[r2SCAN+rVV10] orthorhombic Be3Se2S [Imm2]: magnetic moment = 0.00 μB/formula unit
[PBE+U] monoclinic Na5NiF8 [C2/m] (remark: another spin order may be lower): magnetic moment = 3.00 μB/formula unit
[DFT-r2SCAN] NaAlHfSe4 [C2/m]: magnetic moment = 0.00 μB/formula unit
[DFT-r2SCAN] orthorhombic Hf2AuC [Pmmn]: magnetic moment = 0.00 μB/formula unit
[DFT-r2SCAN] tetragonal CaFeC [P4_2/nnm]: magnetic moment = 0.00 μB/formula unit
[DFT-r2SCAN] tetragonal Nb2FeCo [P4/nmm] (remark: the magnetic order is undecided): magnetic moment = 2.5 μB/formula unit
[DFT-r2SCAN] Ca3La2N4 [C2/c]: magnetic moment = 0.00 μB/formula unit
[DFT-PBE] tetragonal DyIr2AlSi [P4/nmm] (remark: 4f moments left out): magnetic moment = 0.00 μB/formula unit